Calculated properties

At the r2SCAN+SOC level, the silver aluminum hydride Ag2AlH5 (P4/mmm) shows a conventional cell volume of 86.60 Å³ and a number of formula units Z of 1. According to r2SCAN meta-GGA, intermetallic Cu10AlCo (P-62m) has a cell volume of 140.4 Å³ and a number of formula units Z of 1. According to PET-OMat-S (machine-learned potential), the vanadium gallium carbide V2GaC (R3m) has a unit cell volume (hexagonal axes, 12 atoms) of 144.0 Å³ and a volume per atom of 12.00 Å³. According to r2SCAN meta-GGA, the iron palladium silicide Fe64PdSi63 (Pm-3m) has a cell volume V of 1303 Å³ and a number of atoms in the cell of 128. According to rVV10, the vanadium tin sulfide VSn2S6 (R-3) has a cell volume V (hexagonal axes, Z = 3) of 588.2 Å³. At the r2SCAN+SOC level, Ba3Sr2N2S2 (Cm) shows a unit cell volume (Z = 2) of 510.9 Å³. According to DFT (PBE), the indium gallium antimonide InGa2Sb3 (Imm2) has a volume of the conventional unit cell of 384.8 Å³ and a number of formula units Z of 2. According to r2SCANh, LiMgHf2Ir2AlSn (R3m) has a conventional cell volume (hexagonal axes, 24 atoms) of 391.7 Å³ and a volume per atom of 16.32 Å³. According to rev-vdW-DF2, the tungsten molybdenum oxide WMoO6 (Amm2) has a volume of the conventional unit cell of 203.7 Å³, a number of formula units Z of 2 and a volume per atom of 12.73 Å³. At the MACE-MPA-0+D3(BJ) (machine-learned potential) level, the tungsten molybdenum sulfide WMo2S6 (Cm) shows a conventional cell volume of 317.0 Å³ and a number of atoms in the cell of 18. At the GFN1-xTB (tight binding) level, Ga5P4As (Imm2) shows a conventional cell volume of 455.2 Å³, a number of formula units Z of 2 and a volume per atom of 22.76 Å³. At the PET-MAD-S 1.6 (machine-learned potential) level, the tantalum niobium nitride TaNb6N7 (R-3m) shows a volume of the conventional unit cell (hexagonal axes, 42 atoms) of 454.7 Å³. According to DFT-LDA, the vanadium tungsten nitride VWN2 (P-62m) has a volume of the conventional unit cell (Z = 3) of 108.4 Å³ and a volume per atom of 9.036 Å³. At the DFT (PBEsol) level, the platinum aluminum oxide PtAlO4 (Cmmm) shows a conventional cell volume (12 atoms) of 118.8 Å³. According to r2SCAN meta-GGA, the calcium copper nitride Ca8CuN2 (C2/m) has a cell volume (Z = 2) of 617.1 Å³. At the SevenNet-0 (machine-learned potential) level, the vanadium tantalum carbide VTaC2 (R-3m) shows a unit cell volume (hexagonal axes, 12 atoms) of 122.2 Å³ and a volume per atom of 10.18 Å³. According to r2SCAN meta-GGA, CaFe4Al8 (I4/mmm) has a volume of the unit cell (26 atoms) of 385.8 Å³. At the r2SCAN meta-GGA level, SnGeF6 (R-3) shows a volume of the unit cell (hexagonal axes) of 352.6 Å³, a number of formula units Z of 3 and a volume per atom of 14.69 Å³. At the SCAN+rVV10 level, BiGaSeO6 (P312) shows a unit cell volume of 107.8 Å³ and a number of formula units Z of 1. According to HSE06 hybrid DFT, intermetallic AgSn4 (Ccce) has a conventional cell volume of 512.0 Å³ and a number of formula units Z of 4. At the MACE-MPA-0 (machine-learned potential) level, NiPd2Si4 (C2/m) shows a unit cell volume (14 atoms) of 207.5 Å³ and a volume per atom of 14.82 Å³. According to DFT (PBEsol), L12 AgPt3 (Pm-3m) has a unit-cell volume (Z = 1) of 61.23 Å³. According to r2SCAN meta-GGA, LiMgSc5V2N8 (R3m) has a volume of the unit cell (hexagonal axes) of 553.9 Å³ and a number of formula units Z of 3. According to r2SCAN meta-GGA, intermetallic Sr3Cu2Sn4 (C2/m) has a unit cell volume (18 atoms) of 518.9 Å³ and a volume per atom of 28.83 Å³. According to r2SCAN meta-GGA, Zr2Fe2RhIrAl2 (P-4m2) has a unit cell volume (Z = 1) of 117.5 Å³ and a volume per atom of 14.69 Å³. According to rev-vdW-DF2, thallium(I) hydroxide (R-3m) has a unit cell volume (hexagonal axes) of 317.9 Å³ and a number of formula units Z of 6. At the DFT (PBEsol) level, VCr5 (Cmmm) shows a cell volume V of 136.7 Å³ and a number of atoms in the cell of 12. At the HISS level, CsK2TlCl4 (P2/m) shows a unit cell volume of 277.2 Å³, a number of formula units Z of 1 and a volume per atom of 34.65 Å³. At the r2SCAN meta-GGA level, the bismuth thorium nitride BiTh2N2 (I4/mmm) shows a unit-cell volume (Z = 2) of 234.2 Å³. According to SevenNet-0 (machine-learned potential), the calcium palladium indium germanide Ca3Pd2In3Ge (P-62m) has a conventional cell volume of 214.3 Å³, a number of formula units Z of 1 and a volume per atom of 23.81 Å³. According to SevenNet-0+D3(BJ) (machine-learned potential), dibromogermane (C2/c) has a unit cell volume of 960.3 Å³, a number of formula units Z of 8 and a volume per atom of 24.01 Å³. According to DFT (PBEsol), the scandium gallium aluminum oxide ScGaAl2O6 (P-3m1) has a unit cell volume of 99.75 Å³ and a number of atoms in the cell of 10.